formula; space group; functional; product of resistivity and electron mean free path along the least favourable axis [×10⁻¹⁶ Ω m²]; charge-current spin polarization P_j [%]
Y2Cu2Ga; Immm; r²SCAN; 21.7; -4